HSE06 hybrid DFT predicts that monoclinic POI3 (C2) has a calculated band gap of 2.0 eV.
r²SCAN+rVV10 gives tetragonal HgCaNa2 (P4mm) a width of the hyperbolic range of photon energy of 0.00 eV, a chroma C* of 10, a lightness L* of 92, a redness a* of -1, a yellowness b* of 9 and a least plasma energy over polarisations of 4.34 eV.
HSE06 hybrid DFT gives trigonal Mg3La2Sb4 (P-3m1) a calculated least direct gap of 0.77 eV.
r²SCAN+U gives tetragonal barium iron molybdenum oxide (I4/mmm) a density of 6.42 g/cm³ and an energy above competing phases of -6 meV/atom.